Calculated properties

Task: estimate the HSE06 result for CuGa3P2Se2 [P-4m2].
Answer: calculated bandgap energy 1.6 eV

Task: estimate the r2SCAN+rVV10 result for CuSe₆Cl₂ [P-1, triclinic].
Answer: ΔH_f -0.2 eV per atom

Task: estimate the r2SCAN result for KNa(OH)₂ [I4/mcm, tetragonal].
Answer: average volume of potassium atoms by Bader partitioning 18.6 Å^3, average volume of sodium atoms by Bader partitioning 8.5 Å^3, average volume of oxygen atoms by Bader partitioning 18.8 Å^3 and average volume of hydrogen atoms by Bader partitioning 3.1 Å^3

Task: estimate the r2SCAN result for Zr₂CS [R3m, rhombohedral].
Answer: mean Bader effective charge Q_B of Zr 1.77 e, mean Bader effective charge Q_B of C -2.17 e and mean Bader effective charge Q_B of S -1.37 e

Task: estimate the r2SCAN result for TiTaMnCo [F-43m].
Answer: ΔH_f -0.2 eV per atom

Q: What does r2SCAN+rVV10 give for a film of W(110) on ScPO₄(100) (remark: this method failed a lab check: a work of adhesion's change between two substrates)?
A: The ideal work of separation (W_sep) is 1.07 J/m², the metal–substrate work of adhesion W_a (not exceeding 2σ_metal) is 1.07 J/m² and the θ_c is 137 deg.

Q: What does r2SCAN+rVV10 with HSE06 band edges give for I4/mmm Sr₄P₂O(001) with an I4/mmm Ca₄Bi₂O(001) overlayer?
A: The barrier height for holes going from the film to the substrate is 1.80 eV and the barrier height for electrons going from the substrate to the film is 0.822 eV.

Task: estimate the r2SCAN result for Mg2CoIn3 [P63/mmc].
Answer: electronic DOS at the Fermi energy 0.40 per eV per atom

Q: What does r2SCAN give for Y2Zn3Al [Cm]?
A: The elastic constant C11 is 135 GPa, the elastic constant C12 is 37.9 GPa, the elastic constant C13 is 36.4 GPa, the elastic constant C22 is 156 GPa, the elastic constant C23 is 44.2 GPa and the elastic constant C33 is 140 GPa.

Task: estimate the HSE06 + SOC result for GaAs0.5Sb0.5/AlAs on In0.048Ga0.952As(110).
Answer: barrier height for electrons going from the first layer to the second layer 0.0537 eV, barrier height for holes going from the first layer to the second layer 1.28 eV, calculated E_g(first layer) 0.653 eV and calculated E_g(second layer) 1.99 eV

Task: estimate the MACE-MPA-0 (machine-learned potential) result for AuMn₂Zn [I-4m2, tetragonal] (remark: not the ground state; without LO-TO splitting).
Answer: maximum zone-center phonon frequency (no LO-TO splitting) 185 cm^-1

Q: What does HSE06 give for Cs₂Au₂HfSe₃S [P1, triclinic]?
A: The calculated minimum direct band gap is 2.291 eV.

Q: What does r2SCAN give for Pd₂ZrSb [P6₃/mmc, hexagonal]?
A: The elastic constant C11 is 220 GPa, the elastic constant C12 is 157 GPa, the elastic constant C13 is 104 GPa, the elastic constant C33 is 189 GPa and the elastic constant C44 is 43.1 GPa.

Task: estimate the r2SCAN+rVV10 result for the (01-12) surface plane of NdN [R3m, rhombohedral] (remark: may be polar).
Answer: specific surface energy 1.1 J/m²

Task: estimate the PBEsol result for K₂AlH₅ [P4/mmm, tetragonal].
Answer: hole eff. mass (directional harmonic avg.) 0.830 m0, Hill-averaged shear modulus G_H 16.08 GPa, Young's modulus E in the Hill approximation 38.76 GPa, elastic stiffness coefficient c11 44.33 GPa and elastic stiffness coefficient c12 1.55 GPa

Task: estimate the r2SCAN result for VFeRuAl [F-43m, cubic].
Answer: V-projected mean phonon frequency 253 cm^-1, Fe-projected mean phonon frequency 241 cm^-1, Ru-projected mean phonon frequency 211 cm^-1 and Al-projected mean phonon frequency 345 cm^-1

Q: What does r2SCAN+rVV10 give for Ag3PtBr2Cl6 [C2/m]?
A: The calculated bandgap energy is 0.0 eV.

Task: estimate the r2SCAN result for La₂AgGaS₅ [Cmc2₁, orthorhombic].
Answer: elastic constant C44 23.5 GPa, elastic constant C55 38.8 GPa and elastic constant C66 31.1 GPa

Q: What does r2SCAN give for Ca₆N₃I₂Br [P-3m1, trigonal]?
A: The mean Bader effective charge Q_B of Ca is 1.44 e, the mean Bader effective charge Q_B of N is -2.05 e, the mean Bader effective charge Q_B of I is -0.82 e and the mean Bader effective charge Q_B of Br is -0.85 e.

Q: What does PBEsol give for Y2Mn2FeCoGe4 [C222]?
A: The ΔE_mix vs. I-4m2 YMnFeGe₂ and I-4m2 YMnCoGe₂ is -5.393 meV/atom, the Poisson's ratio (Voigt–Reuss–Hill average) is 0.286, the isotropic aggregate V_P is 5.508 km s⁻¹, the v_t (polycrystal) is 3.014 km s⁻¹ and the Θ_D (elastic) is 398.6 K.

Q: What does DD-RSH-CAM give for antisite germanium on the tellurium sublattice (Ge_Te) in MgGeTeO₆ [P-31c, trigonal]?
A: The double acceptor level (1−/2−) above E_v is 3.63 eV and the double acceptor level (1−/2−) below E_c is 2.95 eV.

Task: estimate the LDA result for CH₄N₂O [P2₁2₁2, orthorhombic].
Answer: hole eff. mass (directional harmonic avg.) 2.824 m0

Task: estimate the HSE06 result for the (101) surface of NbCu2 [I4/mmm] (10.5 Å film).
Answer: N(E) within ~0.2 eV of E_F 0.467 states/eV per atom

Task: estimate the r2SCAN result for RbEuZrF7 [Cmcm].
Answer: calculated minimum direct energy gap 0.51 eV

Task: estimate the r2SCAN+rVV10 result for F-43m BP(100) with a F-43m GaN(100) overlayer, lattice match 2.
Answer: barrier height for holes going from the film to the substrate -1.86 eV

Q: What does r2SCAN give for BaAu₆Ga [R-3m, rhombohedral]?
A: The barium 5p occupation number per atom is 6.0, the band center ε_5p − E_F of occupied Ba states is -13.68 eV, the gold 5d occupation number per atom is 9.7, the band center ε_5d − E_F of occupied Au states is -4.31 eV, the gallium 4s occupation number per atom is 1.4 and the band center ε_4s − E_F of occupied Ga states is -7.06 eV.

Q: What does r2SCAN+rVV10 give for (H₃O)₂C₂O₂N₈ [C2/m, monoclinic]?
A: The electric field gradient V_zz at C is 1.36 ×10²¹ V/m² and the η_Q(C) is 0.16.

Q: What does r2SCAN+U+rVV10 give for NaCu₂TeCl₈ [P-1, triclinic]?
A: The J_s is 0.040 T.

Task: estimate the r2SCAN result for perovskite YGaO₃ (calculated at 300 K).
Answer: lattice component of thermal conductivity (κ_l) 7.2 W/(m·K), lattice thermal conductivity without isotope scattering 7.3 W/(m·K), lattice thermal conductivity at a crystallite size of 100 nm 4.9 W/(m·K), lattice thermal diffusivity 2.4 mm²/s, constant-volume volumetric heat capacity ρc_v 2.95 MJ/(m³ K) and heat-capacity-weighted anharmonic phonon linewidth as a percentage of frequency 2.3

Task: estimate the r2SCAN+rVV10 result for La4Te3S [R-3m].
Answer: magnetic moment per atom 0.0 μB per atom

Task: estimate the r2SCAN+rVV10 result for Tl₃RhF₇ [P1, triclinic].
Answer: asymptotic Curie temperature 0.41 K

Task: estimate the r2SCAN+rVV10 result for Cs₂Th₂S₅ [Cmce, orthorhombic].
Answer: occupied S 3p band center relative to the valence band maximum -1.80 eV